tetragonal Mn$_2$CoZn [P4mm]
functional: r²SCAN
optical reflectivity R at 450 nm: 48 %
optical reflectivity R at 550 nm: 52 %
optical reflectivity R at 633 nm: 58 %
optical reflectivity R at 650 nm: 57 %

orthorhombic Ca$_2$Ni$_3$Sn$_5$ [Ibam]
functional: r²SCAN
3d-projected electron count per Ni site in the occupied bands: 9.0
centre of gravity of the occupied Ni 3d states with respect to the Fermi energy: -1.91 eV
5s-projected electron count per Sn site in the occupied bands: 1.5
centre of gravity of the occupied Sn 5s states with respect to the Fermi energy: -7.61 eV
5p-projected electron count per Sn site in the occupied bands: 3.1
centre of gravity of the occupied Sn 5p states with respect to the Fermi energy: -3.13 eV